Calculated properties

crystal & space group & functional & remark & result \\
\hline
TiNbMoAl & P4mm, tetragonal & PBEsol & - & unit cell volume 64.20 Å³; number of atoms in the cell 4 \\
CsZr$_{4}$N$_{5}$ & R3m, rhombohedral & r²SCAN+rVV10 & - & cell volume V (hexagonal axes, 30 atoms) 421.2 Å³ \\
InGaSe$_{2}$ & R$\bar{3}$m, rhombohedral & PBEsol & - & volume of the unit cell (hexagonal axes) 267.6 Å³; number of formula units Z 3 \\
YZn4Ag & F-43m & MS2 & - & unit cell volume (Z = 4) 402.7 Å³ \\
Zn$_{12}$ZrTi$_{23}$O$_{60}$ & Cm, monoclinic & r²SCAN & - & unit cell volume 2557 Å³; number of formula units Z 2; volume per atom 13.32 Å³ \\
BaSrTe$_{2}$ & P4/mmm, tetragonal & SCAN & - & unit-cell volume 163.8 Å³; number of formula units Z 1; volume per atom 40.95 Å³ \\
Ga$_{4}$GeSb$_{2}$Se & I$\bar{4}$2m, tetragonal & r²SCAN+rVV10 & - & volume of the conventional unit cell 415.7 Å³; number of formula units Z 2 \\
Pb2SSe & P3m1 & LDA & - & conventional cell volume 126.6 Å³; number of formula units Z 1; volume per atom 31.64 Å³ \\
Nb$_{3}$TiSi$_{2}$Sn$_{2}$ & P3m1, trigonal & PET-OMAD-S (machine-learned potential) & - & conventional cell volume (8 atoms) 148.7 Å³ \\
CoCu2Al4 & Cm & PBEsol & - & volume of the conventional unit cell 184.8 Å³; number of formula units Z 2 \\
Nb$_{2}$SiTe$_{4}$ & P2/m, monoclinic & r²SCAN+rVV10 & - & conventional cell volume (7 atoms) 181.0 Å³ \\
LaTiO & P4/nmm, tetragonal & BLYP & doubtful & volume of the unit cell 112.8 Å³; number of formula units Z 2; volume per atom 18.80 Å³ \\
Al$_{3}$NP$_{2}$ & I$\bar{4}$m2, tetragonal & SevenNet-l3i5 (machine-learned potential) & - & volume of the conventional unit cell 196.1 Å³; number of formula units Z 2; volume per atom 16.35 Å³ \\
WMoN2 & P3m1 & PET-OMat-S (machine-learned potential) & - & unit cell volume (4 atoms) 47.47 Å³ \\
TaPd$_{2}$ & I4/mmm, tetragonal & optPBE-vdW & - & cell volume 97.53 Å³; number of atoms in the cell 6 \\
Ba$_{4}$Hf$_{3}$PoO$_{12}$ & P4/mbm, tetragonal & HSE06 & - & volume of the unit cell 602.8 Å³; number of formula units Z 2; volume per atom 15.07 Å³ \\
Au2HgGeS3Se & Cm & PBE0-1/3 & doubtful: it relaxed to a cell whose proportions differ from the given one's by over 8% & cell volume 397.4 Å³; number of formula units Z 2 \\
Na2Co(CO3)2 & R-3 & r²SCAN+U & - & unit-cell volume (hexagonal axes, Z = 3) 343.5 Å³ \\
PtWSe$_{4}$ & P2$_{1}$/m, monoclinic & r²SCAN+rVV10 & - & volume of the conventional unit cell 257.5 Å³; number of atoms in the cell 12; volume per atom 21.46 Å³ \\
BaSmO4B & P-6m2 & r²SCAN & - & unit cell volume 104.1 Å³; number of formula units Z 1 \\
Zr$_{2}$I$_{3}$Br$_{3}$ & P$\bar{6}$2m, hexagonal & r²SCAN & - & volume of the unit cell 309.5 Å³; number of formula units Z 1; volume per atom 38.69 Å³ \\
Mg$_{4}$NbVAs$_{6}$ & Cm, monoclinic & r²SCAN & - & volume of the conventional unit cell 561.1 Å³; number of atoms in the cell 24 \\
In$_{2}$AlGaO$_{6}$ & R3, rhombohedral & PBEsol+D3(BJ) & - & volume of the unit cell (hexagonal axes) 321.0 Å³; number of formula units Z 3 \\
TiTaCr & Cmmm, orthorhombic & r²SCAN & - & unit cell volume 973.8 Å³; number of formula units Z 20; volume per atom 16.23 Å³ \\
chalcopyrite AgGaSe$_{2}$ & - & r²SCANh & - & volume of the conventional unit cell 396.8 Å³; number of atoms in the cell 16 \\
Pb2ZrSnO6 & P4/mmm & PBEsol & - & cell volume 138.8 Å³; number of formula units Z 1 \\
Zr$_{4}$InPN$_{2}$ & P$\bar{6}$m2, hexagonal & r²SCAN & - & volume of the unit cell 131.0 Å³; number of formula units Z 1 \\
Se$_{2}$S & C2, monoclinic & r²SCAN+D4 & - & cell volume V (6 atoms) 160.1 Å³ \\
NaAcMg4Zn12N12 & R3 & r²SCANh & - & cell volume V (hexagonal axes) 1064 Å³; number of atoms in the cell 90 \\
Cs2MoCl6 & I4/mmm & r²SCAN+rVV10 & - & unit cell volume (Z = 2) 528.1 Å³ \\
ordered Hf$_{0.5}$Ti$_{0.5}$O$_{2}$ & C2, monoclinic & CHGNet 0.3.0 (machine-learned potential) & - & unit cell volume 156.4 Å³; number of atoms in the cell 12 \\
Ra$_{4}$PdPt$_{4}$Cd & C2/m, monoclinic & PBEsol & - & unit cell volume (20 atoms) 531.0 Å³ \\